DFT results

MgHgZnCdS<sub>4</sub> in #8 by DFT-HSE06 → cell volume V 374.3 Å³, number of formula units Z 2
Fr<sub>4</sub>Na<sub>4</sub>TeSe<sub>3</sub> in #107 by DFT-PBEsol → cell volume V 846.9 Å³, number of formula units Z 2